{"compound": "tetragonal Ni2CoFe", "space_group": "P4/mmm", "system": "-1% (001) biaxial strain", "method": "MEAM (force field)", "lowest optical phonon at the zone centre (negative if imaginary) [cm⁻¹]": 213.7}
{"compound": "tetragonal Y2SbO2", "space_group": "I4/mmm", "system": "cell parameters taken from Y2BiO2", "method": "DFT-r2SCAN", "lowest optical phonon at the zone centre (negative if imaginary) [cm⁻¹]": 58.27}
{"compound": "tetragonal Zn2CuTi3", "space_group": "P4mm", "method": "PET-OMat-S (machine-learned potential)", "lowest optical phonon at the zone centre (negative if imaginary) [cm⁻¹]": 100.4}
{"compound": "tetragonal AgTa2", "space_group": "P4/nmm", "method": "DFT-HSE06", "lowest optical phonon at the zone centre (negative if imaginary) [cm⁻¹]": 82.13}
{"compound": "trigonal Zn3Hg2CdTe6", "space_group": "P3m1", "method": "PET-MAD-S 1.6+D3(BJ) (machine-learned potential)", "lowest optical phonon at the zone centre (negative if imaginary) [cm⁻¹]": 18.35, "mean lattice thermal conductivity at 300 K [W/(m K)]": 1.626, "lattice thermal conductivity across the c axis at 300 K [W/(m K)]": 2.003, "lattice thermal conductivity along the c axis at 300 K [W/(m K)]": 0.872, "mean lattice thermal conductivity at 300 K with a single isotope of each element [W/(m K)]": 1.666}
{"compound": "HgCu4", "space_group": "I4/m", "system": "-1% uniaxial strain along [110]", "method": "PET-OMat-S (machine-learned potential)", "lowest optical phonon at the zone centre (negative if imaginary) [cm⁻¹]": 94.36}
{"compound": "tetragonal AgBa2", "space_group": "I4/mmm", "method": "rev-vdW-DF2", "lowest optical phonon at the zone centre (negative if imaginary) [cm⁻¹]": 52.54}
{"compound": "Ga2AlN3", "space_group": "P-3m1", "method": "DFT-PBEsol", "lowest optical phonon at the zone centre (negative if imaginary) [cm⁻¹]": 139.6, "mean lattice thermal conductivity at 300 K [W/(m K)]": 11.70, "lattice thermal conductivity across the c axis at 300 K [W/(m K)]": 11.97, "lattice thermal conductivity along the c axis at 300 K [W/(m K)]": 11.18, "mean lattice thermal conductivity at 300 K with a single isotope of each element [W/(m K)]": 11.76}
{"compound": "triclinic SeICl", "space_group": "P1", "method": "HSE06+D3", "lowest optical phonon at the zone centre (negative if imaginary) [cm⁻¹]": 28.65}
{"compound": "tetragonal Li3PSe4", "space_group": "I-42m", "method": "LDA+U", "lowest optical phonon at the zone centre (negative if imaginary) [cm⁻¹]": 43.24, "mean electronic relative permittivity": 5.582, "long-wavelength refractive index (mean over directions)": 2.363}
{"compound": "rhombohedral Bi3AsSe3Te3", "space_group": "R3m", "system": "cell parameters taken from Bi3SbSe3Te3", "method": "rVV10", "lowest optical phonon at the zone centre (negative if imaginary) [cm⁻¹]": 10.57}
{"compound": "MgZrIrCo", "space_group": "F-43m", "method": "HISS", "lowest optical phonon at the zone centre (negative if imaginary) [cm⁻¹]": 197.7}
{"compound": "tetragonal CrTa2", "space_group": "P4/nmm", "method": "DFT-PBEsol", "lowest optical phonon at the zone centre (negative if imaginary) [cm⁻¹]": 60.10}
{"compound": "ZnSiN2", "space_group": "I-42d", "system": "-1% biaxial strain in the (110) plane", "method": "DFT-HSE06", "lowest optical phonon at the zone centre (negative if imaginary) [cm⁻¹]": 188.4}
{"compound": "orthorhombic CuYBaS3", "space_group": "Cmcm", "system": "strained +1.12% in shear between [001] and [010]", "method": "DFT-r2SCAN", "lowest optical phonon at the zone centre (negative if imaginary) [cm⁻¹]": 62.63, "mean electronic relative permittivity": 6.027, "long-wavelength refractive index (mean over directions)": 2.455}
{"compound": "wurtzite ZnTe", "space_group": "P63mc", "system": "strained +2.25% in shear between [1-100] and [11-20]", "method": "DFT-PBEsol", "lowest optical phonon at the zone centre (negative if imaginary) [cm⁻¹]": 40.78, "mean lattice thermal conductivity at 300 K [W/(m K)]": 16.86, "lattice thermal conductivity across the c axis at 300 K [W/(m K)]": 17.06, "lattice thermal conductivity along the c axis at 300 K [W/(m K)]": 16.46, "mean lattice thermal conductivity at 300 K with a single isotope of each element [W/(m K)]": 17.47, "experimental value": "unstrained ZnTe (F-43m): thermal conductivity = 0.18 W/(cm K) (300 K, lattice part); unstrained ZnTe (cubic, F-43m): thermal conductivity = 0.18 W/(cm K) (300 K)"}